C₁₆Co₂F₂₄S₈ in P-1, triclinic | r2SCAN+rVV10 | unit-cell volume: 687.6 Å³ | number of atoms in the cell: 50
Ba₃Lu₂O₇ in I4/mmm, tetragonal | r2SCAN meta-GGA | conventional cell volume (Z = 2): 400.6 Å³